Computed values

We ran r2SCAN+rVV10 on La6Ir2TeSe3 [C2/m] and found that its volume of the conventional unit cell is 696.0 Å³ and its number of formula units Z is 2. When ScZr3N5 [P-1] is calculated with r2SCAN+rVV10, the volume of the conventional unit cell is 234.7 Å³ and the number of formula units Z is 2. When MoNi9Bi2 [P4/mmm] is calculated with PBEsol, the unit-cell volume is 153.9 Å³, the number of formula units Z is 1 and the volume per atom is 12.82 Å³. We ran PET-OMat-S (machine-learned potential) on Co3SiAl2 [P4/mmm] and found that its unit-cell volume is 67.88 Å³ and its number of formula units Z is 1. We ran EAM (force field) on NiCuAl [F-43m] and found that its unit cell volume (Z = 4) is 186.1 Å³ and its volume per atom is 15.51 Å³. When Ti2TaMoSi4 [Pmm2] is calculated with r2SCAN, the conventional cell volume is 120.3 Å³, the number of formula units Z is 1 and the volume per atom is 15.04 Å³. We ran MACE-MPA-0 (machine-learned potential) on Ca3ZnO4 [Cmmm] and found that its unit cell volume (16 atoms) is 210.1 Å³. We ran SevenNet-0 (machine-learned potential) on LiBa2RuO6 [Fm-3m] and found that its volume of the conventional unit cell is 542.9 Å³ and its number of formula units Z is 4. When Hf7TiSn4 [C2/m] is calculated with PBEsol, the unit cell volume is 491.2 Å³ and the number of atoms in the cell is 24. We ran r2SCANh on Y27GeN26 [Fm-3m] and found that its unit cell volume is 3234 Å³ and its number of atoms in the cell is 216. We ran PBE on Pd2Ni3 [R-3m] and found that its unit cell volume (hexagonal axes) is 193.5 Å³ and its number of formula units Z is 3. When SnGeSeTe [Pmc21] is calculated with r2SCAN+rVV10, the cell volume V is 223.6 Å³ and the number of atoms in the cell is 8. When K2Ca2AsBi [P4mm] is calculated with LAK, the unit cell volume is 224.8 Å³ and the number of atoms in the cell is 6. When RuNiGe2 [P4/mmm] is calculated with PBE, the volume of the conventional unit cell is 54.15 Å³ and the number of formula units Z is 1. When Sn4S5Se3 [R3m] is calculated with PBEsol, the conventional cell volume (hexagonal axes) is 878.4 Å³ and the number of formula units Z is 3. When LiZnSeH [R-3m] is calculated with r2SCAN, the cell volume (hexagonal axes, 24 atoms) is 385.2 Å³. We ran r2SCAN+rVV10 on SiGeTe2I2 [P-1] and found that its unit cell volume is 431.3 Å³ and its number of atoms in the cell is 12. When CaAl2Si2O8 [P-3c1] is calculated with MACE-MPA-0 (machine-learned potential), the volume of the unit cell is 345.1 Å³ and the number of formula units Z is 2. We ran HSE06+D3(BJ) on HfSnS2Se2 [P-3m1] and found that its cell volume is 135.7 Å³, its number of formula units Z is 1 and its volume per atom is 22.62 Å³. When C4Br4S3 [P-1] is calculated with PET-MAD-S 1.6+D3(BJ) (machine-learned potential), the volume of the unit cell (Z = 2) is 501.6 Å³ and the volume per atom is 22.80 Å³. When sulvanite-type Cu3TaSe4 [P-43m] is calculated with PBEsol, the unit cell volume is 176.5 Å³ and the number of formula units Z is 1. We ran PBEsol on 4H-ZnS and found that its unit cell volume (Z = 4) is 153.9 Å³. When AgSbTe [C2/m] is calculated with SG4, the cell volume V (Z = 4) is 313.9 Å³. We ran revTPSS on monoclinic NiWO4 and found that its volume of the unit cell is 127.1 Å³ and its number of formula units Z is 2. When cubic Ni4N is calculated with SevenNet-l3i5 (machine-learned potential), the unit cell volume is 51.20 Å³ and the number of formula units Z is 1. We ran r2SCAN on NaAgCaPbCl6 [R3] and found that its unit cell volume (hexagonal axes) is 815.7 Å³ and its number of formula units Z is 3. We ran r2SCAN+D3(BJ) on CrS2 [P-3m1] and found that its volume of the unit cell is 48.21 Å³ and its number of formula units Z is 1. We ran r2SCAN on HfSn5N8 [I-4] and found that its unit cell volume (28 atoms) is 423.8 Å³. When Ba2SrSO6 [Fm-3m] is calculated with LDA, the cell volume is 526.1 Å³ and the number of atoms in the cell is 40. When CuGaOS [P21/c] is calculated with HSE06, the cell volume is 274.4 Å³, the number of atoms in the cell is 16 and the volume per atom is 17.15 Å³. When ZnIn2Se4 [P-42m] is calculated with vdW-DF-C09, the volume of the conventional unit cell (Z = 1) is 185.9 Å³. We ran HSEsol on SrCaFe4Ge4 [Cmmm] and found that its unit cell volume is 361.6 Å³, its number of formula units Z is 2 and its volume per atom is 18.08 Å³.